Calculations on GdIrSi3 (#107) with PET-OMat-S (machine-learned potential) yield a conventional cell volume of 173.9 Å³, a number of formula units Z of 2 and a volume per atom of 17.39 Å³.

With r²SCAN, we obtain for Co3Au3Sn2 (#166) a unit-cell volume (hexagonal axes, 24 atoms) of 405.1 Å³.

Calculations on KPtO6I (#149) with SCAN+rVV10 yield a unit cell volume (Z = 1) of 137.0 Å³ and a volume per atom of 15.22 Å³.

With HSEsol, we obtain for TiAl3-type VPt3 a volume of the conventional unit cell (Z = 2) of 115.5 Å³.